According to r²SCAN, La3Mg2Pt2AuIn [Amm2] has an unscreened free-electron (Drude) plasma energy of 3.15 eV, a minimum unscreened plasma energy over polarizations of 2.31 eV, a lowest plasmon frequency of 11.95 eV, a −ε1/ε2 at 633 nm of 0.24, a total solar absorptance of an opaque surface of 41 % and a visible transmittance T_vis at a film thickness of 10 nm of 28 %.
According to r²SCAN, cubic Ti4As3 [I-43d] has a colour parameter L* of 72, an a* coordinate in CIELAB color space of 6, a CIELAB b* of 3 and a chroma in the CIE L*a*b* colour space of 7.
According to r²SCAN+rVV10 with HSE06 band edges, the Si_Al defect in tetragonal AgCd2AlTe4 [I-42m] has a FWHM at 300 K of the luminescence from hole capture by a centre of charge 0 of 0.29 eV.
At the HSE level, the N_Se defect in beta-SnSe (remark: By its imaginary polar vibration the perfect crystal would distort at 0 K, and these numbers are for the undistorted form) shows an acceptor ionization energy (−1/0) of 0.00 eV and a (−1/0) defect level below the bottom of the conduction band of 0.48 eV.